First-principles data

LuZnF5 (C2/c) by PBE0 => theoretical least direct gap 8.53 eV, density 4.15 g/cm³, energy above competing phases 57 meV/atom
Rb2HgCl2F2 (I4/mmm) by HSE06 => theoretical least direct gap 4.72 eV, theoretical band gap with spin-orbit coupling 3.56 eV, theoretical least direct gap with spin-orbit coupling 4.69 eV
UPo3 (P21/m) by HSE06 => theoretical least direct gap 0.41 eV
monoclinic CsH6LiZn2 (C2/c, #15) by HSE06 => theoretical least direct gap 4.92 eV, theoretical band gap with spin-orbit coupling 4.60 eV
tetragonal Be3HgTe4 (I-42m, #121) by r2SCAN+rVV10 => theoretical least direct gap 1.86 eV
triclinic C10H12O14Y2 (P-1, #2) by HSE06 => theoretical least direct gap 5.49 eV, theoretical band gap with spin-orbit coupling 5.49 eV
triclinic Fe22O40Zn7 (P1, #1) by r2SCAN+U => theoretical least direct gap 2.07 eV
tetragonal CaLi2O4Si (I-42m, #121) by HSE06 => theoretical least direct gap 7.72 eV, theoretical band gap with spin-orbit coupling 7.23 eV
monoclinic Bi2O6W (C2/m, #12) by HSE06 => theoretical least direct gap 3.39 eV, theoretical band gap with spin-orbit coupling 3.04 eV, theoretical least direct gap with spin-orbit coupling 3.30 eV
monoclinic AgCoF5 (C2/c, #15) by HSE06 => theoretical least direct gap 2.96 eV, density 4.30 g/cm³, energy above competing phases -8 meV/atom
orthorhombic GaLiSTe (I2_12_12_1, #24) by HSE06 => theoretical least direct gap 3.01 eV
Rb2NaGaI4 (P2/m) by HSE06 => theoretical least direct gap 3.84 eV, theoretical band gap with spin-orbit coupling 3.67 eV, theoretical least direct gap with spin-orbit coupling 3.74 eV
monoclinic Mn2NiO12P3 (C2, #5) by HSE06 => theoretical least direct gap 2.30 eV
ZrMo2O8 (C2/c) by GW (G0W0@r2SCAN) => theoretical least direct gap 4.88 eV, quasiparticle weight at valence top 0.75, quasiparticle weight at conduction bottom 0.78, theoretical band gap with spin-orbit coupling 4.76 eV, theoretical least direct gap with spin-orbit coupling 4.88 eV
monoclinic AcK2Te4Y (P2/m, #10) by HSE06 => theoretical least direct gap 2.21 eV, theoretical band gap with spin-orbit coupling 1.88 eV, theoretical least direct gap with spin-orbit coupling 1.90 eV
hexagonal CsGdSSe (P6_3mc, #186) by HSE06 => theoretical least direct gap 2.80 eV
triclinic F5GeSb (P1, #1) by r2SCAN+rVV10 => theoretical least direct gap 4.80 eV, theoretical band gap with spin-orbit coupling 4.67 eV
TlZnRuF6 (Imma) by HSE06 => theoretical least direct gap 2.61 eV
cubic K3S3Sb (P2_13, #198) by HSE06 => theoretical least direct gap 3.65 eV, theoretical band gap with spin-orbit coupling 3.51 eV, theoretical least direct gap with spin-orbit coupling 3.59 eV
K2CeAg2Se4 (C2/m) by HSE06 => theoretical least direct gap 1.38 eV, theoretical band gap with spin-orbit coupling 1.01 eV, theoretical least direct gap with spin-orbit coupling 1.27 eV
KScVCl6 (P-31c) by HSE06 => theoretical least direct gap 3.41 eV
CsCdAs (P4/nmm) by HSE06 => theoretical least direct gap 0.89 eV, theoretical band gap with spin-orbit coupling 0.70 eV
orthorhombic AsCdP (Pna2_1, #33) by r2SCAN => theoretical least direct gap 1.78 eV
Tl2CaPbO6 (R3) by r2SCAN => theoretical least direct gap 0.63 eV, theoretical band gap with spin-orbit coupling 0.59 eV
trigonal LaLi3Sb2 (P-3m1, #164) by r2SCAN => theoretical least direct gap 1.02 eV
triclinic Cl12Tl5V2 (P-1, #2) by r2SCAN+U+rVV10 => theoretical least direct gap 0.13 eV, theoretical band gap with spin-orbit coupling 0.13 eV
monoclinic Li3Mg2MoO6 (C2/m, #12) by HSE06 => theoretical least direct gap 2.03 eV
triclinic F12MnSb2 (P-1, #2) by r2SCAN+U+rVV10 => theoretical least direct gap 3.49 eV, theoretical band gap with spin-orbit coupling 3.49 eV
rhombohedral AgF3Ni (R-3, #148) by HSE06 => theoretical least direct gap 3.50 eV
tetragonal H4K2Mg (I4/mmm, #139) by HSE06 => theoretical least direct gap 4.92 eV
CsPO2N2H4 (P43212) by HSE06 => theoretical least direct gap 6.36 eV
monoclinic BaCrF7Zn (P2_1/c, #14) by HSE06 => theoretical least direct gap 5.79 eV